[PBE+D3(BJ)] ReSSe (P-3m1), sheet, 1 layer: cleavage energy Ecl = 0.6 J/m2
[PBE+D3(BJ)] O3I (P-1), two-dimensional structure, 1 layer: cleavage energy Ecl = 0.3 J/m2
[MACE-MPA-0+D3(BJ) (machine-learned potential)] W4MoS10 (Cm), two-dimensional structure, 2 layers: cleavage energy Ecl = 0.5 J/m2
[PBE+D3(BJ)] SnSSe (C2/m), two-dimensional structure, 3 layers: cleavage energy Ecl = 0.4 J/m2
[PET-OMat-S+D3(BJ) (machine-learned potential)] 2H-SnS2 (P-3m1), sheet, 3 layers: cleavage energy Ecl = 0.3 J/m2
[PBE+D3(BJ)] ZnCd3Se4 (I-42m), sheet, 3 layers: cleavage energy Ecl = 0.5 J/m2